rock salt scandium nitride (Fm-3m, No. 225) by DFT-r2SCAN => average linear coefficient of thermal expansion (CTE) at 1000 K 9.8 ×10⁻⁶ K⁻¹, average linear coefficient of thermal expansion (CTE) at 1300 K 9.9 ×10⁻⁶ K⁻¹